Simulation summary

We ran PET-MAD-S 1.6 (machine-learned potential) on AgCuAlGaSe4 (Pm) and found that its unit-cell volume (8 atoms) is 185.6 Å³.
When Mg2RhCuO6 (R3) is calculated with SevenNet-l3i5 (machine-learned potential), the unit cell volume (hexagonal axes, 30 atoms) is 310.1 Å³.
When C16H15BrN2O (P-1) is calculated with r2SCAN+rVV10, the volume of the conventional unit cell is 692.3 Å³, the number of formula units Z is 2 and the volume per atom is 9.890 Å³.
When Ag2Nb(S2)(P2S6) (Pnma) is calculated with r2SCAN+rVV10, the unit cell volume is 2184 Å³ and the number of formula units Z is 8.
We ran r2SCAN+D3 on AsCl5 (R3m) and found that its volume of the unit cell (hexagonal axes, 18 atoms) is 544.7 Å³.
We ran r²SCAN on Sr4Ru3O12 (Pmn21) and found that its cell volume is 970.5 Å³ and its number of formula units Z is 4.
When LiPdH2 (P4/mmm) is calculated with r²SCAN, the conventional cell volume is 35.40 Å³, the number of atoms in the cell is 4 and the volume per atom is 8.850 Å³.
We ran r2SCAN+rVV10 on Se8S (C2) and found that its unit-cell volume is 478.8 Å³ and its number of formula units Z is 2.
We ran r²SCAN on Sc4FeIn3 (P4/mmm) and found that its conventional cell volume is 167.0 Å³ and its number of atoms in the cell is 8.
We ran r²SCAN on Hf3Fe2Zn3 (P-62m) and found that its volume of the conventional unit cell (Z = 1) is 132.3 Å³.
We ran r2SCAN+rVV10 on Ca3MoO6 (R-3) and found that its unit cell volume (hexagonal axes, Z = 6) is 819.0 Å³.
We ran r²SCAN on Cu2Cr2O7Cl2 (C2/m) and found that its cell volume is 478.1 Å³ and its number of atoms in the cell is 26.
We ran SevenNet-l3i5+D3(BJ) (machine-learned potential) on Hf3SnS8 (P-3m1) and found that its volume of the conventional unit cell is 261.2 Å³, its number of formula units Z is 1 and its volume per atom is 21.76 Å³.
When Mn2Ga9 (P21/c) is calculated with r²SCAN, the unit cell volume is 372.5 Å³ and the number of formula units Z is 2.
When La2Ag2O5 (C2/m) is calculated with r²SCAN, the volume of the unit cell is 273.7 Å³ and the number of atoms in the cell is 18.
When Ce3HfO8 (C2/m) is calculated with PBEsol, the cell volume (24 atoms) is 299.7 Å³ and the volume per atom is 12.49 Å³.
We ran r2SCAN+D3(BJ)-ATM on Mg2GeO4 (Imma) and found that its cell volume V (Z = 4) is 286.8 Å³.
We ran PBE+D3 on body-centered cubic Li and found that its volume of the unit cell (2 atoms) is 37.91 Å³.
When Ba2OBr2 (Ibam) is calculated with HSE06, the unit cell volume (Z = 4) is 640.6 Å³.
When Ba2Sc2AsP (Imma) is calculated with PBEsol, the unit-cell volume is 747.6 Å³ and the number of atoms in the cell is 24.
When antifluorite K2O (Fm-3m) is calculated with r²SCAN, the unit cell volume is 258.8 Å³, the number of atoms in the cell is 12 and the volume per atom is 21.57 Å³.
When stannite Cu2MnSnS4 is calculated with PET-OMat-S (machine-learned potential), the unit cell volume (Z = 2) is 329.3 Å³.
When Mo2In8Ga (P4/mmm) is calculated with r²SCAN, the conventional cell volume (11 atoms) is 267.0 Å³.
We ran GAM on ordered PbSe0.5Te0.5 (P4/mmm) and found that its volume of the conventional unit cell is 142.9 Å³ and its number of atoms in the cell is 4.